the tetragonal ZnAl2GeP4 (102) surface (space group I-42m, No. 121) (slab: large) was studied in the study of adsorption in HSE06 (starting from r2SCAN's structures), where its E_ad of H using HSE06 equals -0.26 eV.

the hexagonal Ca2Pt8Si (10-10) surface (space group P-6m2, No. 187) was studied in the study of adsorption in HSE06 (starting from r2SCAN's structures), where its E_ad of H using HSE06 equals -1.288 eV, its CO adsorption energy (HSE06) equals -2.28 eV and its HSE06-calculated ΔE_H* − ΔE_CO* equals 1.00 eV.